Computed values

IrN2O7 (P21) | r2SCAN+rVV10 (remark: the magnetic order is undecided) | magnetic moment: 0.09 μB/formula unit
orthorhombic WTiN3 (Cmcm) | DFT-r2SCAN | magnetic moment: 0.00 μB/formula unit
triclinic Si8Se7S (P-1) | r2SCAN+D4 | magnetic moment: 0.00 μB/formula unit
Li2CaGeO4 (I-42m) | r2SCAN+rVV10 | magnetic moment: 0.00 μB/formula unit
hexagonal Ti3Ta2C2N3 (P-6m2) | r2SCAN+D3(BJ) (remark: another spin order may be lower) | magnetic moment: 2.45 μB/formula unit
trigonal V3Ba2K2F12 (P-3) | r2SCAN+U | magnetic moment: 0.00 μB/formula unit
orthorhombic Co5Pd4Fe2Mn (Pmm2) | DFT-PBEsol (remark: another spin order may be lower) | magnetic moment: 18.13 μB/formula unit
hexagonal Co3Na5F12 (P-62m) | r2SCAN+U | magnetic moment: 10.0 μB/formula unit
tetragonal MnRhSr2N (P4/mmm) | DFT-HSE06 (remark: another spin order may be lower) | magnetic moment: 4.56 μB/formula unit
trigonal PtFeBiO6 (P-31c) | r2SCAN+U | magnetic moment: 0.00 μB/formula unit
MnPd8In2 (C2/m) | DFT-r2SCAN | magnetic moment: 0.00 μB/formula unit
orthorhombic Au3RhSb2 (Pbam) | r2SCAN+rVV10 | magnetic moment: 0.00 μB/formula unit
orthorhombic Ag4Sr3Si4 (Immm) | DFT-r2SCAN | magnetic moment: 0.00 μB/formula unit
orthorhombic FeHf2B2 (Cmmm) | DFT-r2SCAN | magnetic moment: 0.00 μB/formula unit
trigonal NbTi2N4 (P-3m1) | DFT-r2SCAN | magnetic moment: 0.00 μB/formula unit
monoclinic ZnBa2TeO6 (C2/m) | DFT-r2SCAN | magnetic moment: 0.00 μB/formula unit